DFT results

compound; space group; case; functional; remark; result
La4Ni3C5; C2/m, #12; -; r2SCAN; -; "N_5d(E_F) of La in states/(eV·La atom) 0.64; N_4f(E_F) of La in states/(eV·La atom) 0.076; N_3d(E_F) of Ni in states/(eV·Ni atom) 0.41; N_2p(E_F) of C in states/(eV·C atom) 0.21"
Zr2Zn2Ga; Cmmm, #65; -; r2SCAN; -; "imaginary part of the dielectric constant due to interband transitions at 0.5 eV 47; imaginary part of the dielectric constant due to interband transitions at 0.75 eV 44; imaginary part of the dielectric constant due to interband transitions at 1 eV 35; imaginary part of the dielectric constant due to interband transitions at 1.25 eV 27; imaginary part of the dielectric constant due to interband transitions at 1.5 eV 21; imaginary part of the dielectric constant due to interband transitions at 2 eV 19"
KAsOF4; P2_1/c, #14; p-type carriers; HSE06 + SOC; The holes are so heavy that they may hop rather than move in bands, which the calculation assumes; "peak τ-scaled power factor σS²/τ at 300 K 4.4 ×10¹⁰ W/(m K² s); peak τ-scaled power factor σS²/τ at 600 K 5.0 ×10¹⁰ W/(m K² s); peak τ-scaled power factor σS²/τ at 900 K 5.7 ×10¹⁰ W/(m K² s)"
Ba5Nb4O15; P-3m1, #164; Ba vacancy hopping, ion charge: 2, path: the easiest; r²SCAN on a learned potential's paths; -; migration barrier E_m 1.13 eV